{"compound": "silicon(IV) selenide", "space_group": "P2_1/c", "system": "Si_i, growth conditions most conducive to defect formation", "method": "r²SCAN+rVV10 with HSE06 band edges", "energy of defect formation with the Fermi level at the gap centre [eV]": 2.02}
{"compound": "Zr2TeS3", "space_group": "P-3m1", "method": "r²SCAN+rVV10", "density [g/cm^3]": 4.42, "ΔE vs. competing phases [meV/atom]": 20, "cohesive energy [eV atom⁻¹]": 5.54}